DFT results

According to r2SCAN, CaIrAl intermetallic (Pnma) has a ΔE$_{hull}$ of 23 meV per atom, a cohesive energy E$_{c}$ of 4.99 eV per atom, a density of states at the Fermi level of 0.41 per eV per atom, a bare Sommerfeld coefficient of 2.88 mJ/(mol K²), a theoretical density of 7.46 g cm⁻³ and a ΔE$_{f}$ with SOC of -0.701 eV per atom.
According to r2SCAN+rVV10, Ga4Bi3As (P-43m) has a ΔE$_{hull}$ of 47 meV per atom, a cohesive energy E$_{c}$ of 2.92 eV per atom, a density of states at the Fermi level of 0.03 per eV per atom, a bare Sommerfeld coefficient of 0.64 mJ/(mol K²), a theoretical density of 7.00 g cm⁻³ and a ΔE$_{f}$ with SOC of -0.042 eV per atom.
At the r2SCAN level, BaLu$_{2}$O$_{4}$ (barium lutetium oxide) (Fd$\bar{3}$m) shows a heat capacity at constant volume (50 K) of 35.0 J/(mol K), a heat capacity at constant volume (100 K) of 74.2 J/(mol K), a heat capacity at constant volume (200 K) of 124.6 J/(mol K), a heat capacity at constant volume (298 K) of 147.0 J/(mol K), a heat capacity at constant volume (600 K) of 166.6 J/(mol K) and a heat capacity at constant volume (1000 K) of 171.5 J/(mol K).
According to r2SCAN, harmonic, delafossite AgGaO$_{2}$ (R$\bar{3}$m) has an ω$_{upper}$/ω$_{lower}$ of the lowest phonon gap (r2SCAN, 1 if none) of 1.03, a zero-point energy (ZPE) calculated with r2SCAN of 60.4 meV per atom and a r2SCAN phonon entropy S$_{ph}$(298 K) of 88.0 J/(mol K).